## CuInZrTe3 (P21/m, #11)
r²SCAN+rVV10 results
bulk modulus −V(∂P/∂V): 32.1 GPa